formula & space group & case & expt. & functional & result \\
\hline
YAgOS & Pcca & - & - & r²SCAN & hole eff. mass (a direction) 0.80 m₀; effective hole mass along the crystallographic c axis 1.3 m₀; m*h,b 2.3 m₀ \\
P4/nmm PrOCl(001) on I4/mmm Ca2ZnN2(001) & - & - & - & r2SCAN+rVV10 & work of separation (WoS) 0.31 J m-2; minimum atom–atom distance between film and substrate 3.07 Å; interface dipole Δ 0.37 eV \\
CuScF6 & Cm, #8 & - & - & r2SCAN+U & largest local moment 1.26 μB; μ0M 0.00 T; energy change from FM to the most stable non-FM ordering -51 meV per magnetic atom \\
In6WO12 & R-3, #148 & (0001) biaxial strain, ε = +1.5% & unstrained In6WO12 (R-3): a = 9.494, c = 8.952 Å & r²SCAN & unit-cell parameter a 9.661 Å; c-axis lattice parameter 8.837 Å; density ρ 7.426 g/cm^3; mean NN distance 2.035 Å; shortest W nearest-neighbour distance 1.930 Å; maximum distance from W to its first-shell neighbors 1.930 Å \\